First-principles data

Pb<sub>3</sub>Cd<sub>2</sub>Se<sub>2</sub>Te<sub>3</sub> (space group Immm, orthorhombic) was studied in r2SCAN, where its E<sub>form</sub> equals -0.52 eV atom⁻¹.
Co<sub>2</sub>Ga<sub>3</sub> (0001) (space group P-3m1, trigonal) (top layer Ga, then Co) was studied in r2SCAN, where its site-projected magnetic moment of the outermost Co atoms equals 0.23 Bohr magnetons.
In<sub>2</sub>NP (space group P3m1, trigonal) was studied in HSE06, where its mean atomic volume equals 20.2 Å^3/atom.
Within HSE06, Na<sub>2</sub>LiF<sub>3</sub> (space group Immm, orthorhombic) is found to have a calculated direct gap E<sub>g</sub>^dir of 9.13 eV and a calculated SOC-corrected band gap of 9.12 eV.
Within r2SCAN+rVV10 with HSE06 band edges, a Mg self-interstitial (Mg<sub>i</sub>) in zincblende magnesium telluride (at the allowed chemical potentials that minimize its formation energy) (remark: further charges may be stable) is found to have an E<sub>form</sub> at the VBM (q = +2) of -2.52 eV, an E<sub>form</sub> at the VBM (q = +1) of -0.04 eV and an E<sub>form</sub> at the VBM (q = 0) of 2.72 eV.
Ni5Pd4 (space group Immm) was studied in r2SCAN, where its density equals 10.34 g/cm³, its formation energy with respect to competing phases equals 38 meV per atom, its cohesive energy equals 4.38 eV atom⁻¹ and its electronic DOS g(E<sub>F</sub>) equals 0.86 per eV per atom.
CaPb<sub>4</sub>Se<sub>5</sub> (space group I4/mmm, tetragonal) was studied in r2SCAN+rVV10 shifted to the HSE06 gap, where its long-wavelength index of refraction equals 3.69, its ion-clamped dielectric constant equals 13.6, its RI at 589 nm equals 4.79, its birefringence Δn at long wavelengths equals 0.266, its refractive-index anisotropy at 589 nm equals 0.453 and its energy at which direct absorption first reaches 1 per micrometre equals 1.16 eV.
Within r2SCAN+rVV10, ML SnSe in contact with ZrC(100) (remark: the sheet didn't stay whole) is found to have an unrelaxed W<sub>sep</sub> of 0.839 J/m^2, an interface distance d of 2.923 angstrom, a contact work function of 4.055 eV and a change in vacuum level upon adsorption of the 2D material of 0.321 eV.
Within r2SCAN, PtSi<sub>2</sub> (space group Pnnm, orthorhombic) (fixed PtGe<sub>2</sub> cell) is found to have a density of electronic states g(E) within roughly 0.2 eV on either side of the Fermi level of 0.356 states/eV per atom, a G<sub>H</sub> of 62.59 GPa, an E<sub>VRH</sub> of 153.0 GPa, a polycrystalline Poisson's ratio ν (Hill average) of 0.222, an isotropic aggregate V<sub>P</sub> of 4.723 km s⁻¹ and a polycrystalline transverse sound velocity of 2.822 km s⁻¹.
Within r2SCAN+rVV10, NaIn<sub>3</sub>Cl<sub>4</sub> (space group Pmn2<sub>1</sub>, orthorhombic) is found to have a V<sub>zz</sub> at the Na nucleus of 1.11 ×10²¹ V/m², an electric field gradient asymmetry η at the sodium nucleus of 0.01, a Na quadrupolar coupling magnitude of 2.79 MHz and a highest NQR transition frequency for Na of 1.39 MHz.
Within HSE06, RbCdSbCl<sub>6</sub> (space group P312, trigonal) (ε<sub>biax</sub> = +2.4% in the (0001) plane, all other strains zero) is found to have a calculated energy band gap of 4.24 eV.
Within r2SCAN+rVV10, a RuAl(110)/AgInTe<sub>2</sub>(110) stack (remark: this method failed a lab check: work of separation) is found to have a work of interfacial separation of 1.78 J/m^2.